[PET-OMAD-S (machine-learned potential)] Ni₂NCl (space group P-4m2, tetragonal): unit cell volume = 50.27 Å³, number of formula units Z = 1
[r2SCAN meta-GGA] AuGe₄ (space group Ccce, orthorhombic): cell volume V = 380.8 Å³, number of atoms in the cell = 20
[r²SCAN+rVV10] HfTiNbPd (space group Cmm2): unit-cell volume (Z = 2) = 139.7 Å³, volume per atom = 17.46 Å³
[r²SCANh] cesium auride oxide (space group P6₃/mmc, hexagonal): unit cell volume = 378.1 Å³, number of formula units Z = 2
[r2SCAN meta-GGA] Ag₁₆Al₁₅AsTe₈Se₂₄ (space group P1, triclinic): cell volume V (64 atoms) = 1677 Å³
[r2SCAN meta-GGA] FeB₃ (space group P2₁/m, monoclinic): unit cell volume = 57.76 Å³, number of formula units Z = 2
[HSE06 hybrid DFT] CaCu₄P₂ (space group R-3m, rhombohedral): cell volume (hexagonal axes) = 316.1 Å³, number of formula units Z = 3
[r²SCAN+rVV10] Y₄SbTe₃ (space group Cmmm, orthorhombic): volume of the conventional unit cell (16 atoms) = 466.1 Å³